At the r²SCAN level, TaNi3 on AlN(10-10) shows an interface energy of 2.04 J m⁻².
According to a fit to the RPA's screening (on r²SCAN's bands), KCd2AlTe4 (I-42m) has a screening parameter of 1.12 Å⁻¹.
At the r²SCAN level, MgMnCu4In2 (P4/mmm) shows a density of states at the Fermi energy of 0.25 per eV per atom.
At the r²SCAN level, Pd4ZnAl3 (R3) shows a ρ(300 K) for 8 nm × 8 nm wire from r2SCAN of 26.0 micro-ohm cm.